Computed values

Formula  Symmetry  Theory  Result
2H-molybdenum(IV) telluride  P63/mmc  r2SCAN+rVV10  volume of the conventional unit cell 154.8 Å³; number of formula units Z 2
Bi2S3 (bismuth trisulfide)  R-3m  PET-OMAD-S (machine-learned potential)  volume of the conventional unit cell (hexagonal axes, 15 atoms) 352.6 Å³; volume per atom 23.51 Å³
BaCuSF (barium copper sulfide fluoride)  P4/nmm  HSEsol  volume of the conventional unit cell 147.4 Å³; number of atoms in the cell 8; volume per atom 18.43 Å³
rock-salt cerium monosulfide  -  TPSS  volume of the conventional unit cell (Z = 4) 181.6 Å³
MnMgS4  P21/c  r²SCAN  volume of the conventional unit cell (12 atoms) 225.6 Å³
Ni2ZrLaGe2  P-3m1  PBEsol  volume of the conventional unit cell 107.3 Å³; number of formula units Z 1
Cd2STe  P-4m2  PET-OMAD-S (machine-learned potential)  volume of the conventional unit cell 116.8 Å³; number of formula units Z 1
tetragonal WSi2  I4/mmm  PBE  volume of the conventional unit cell (6 atoms) 82.02 Å³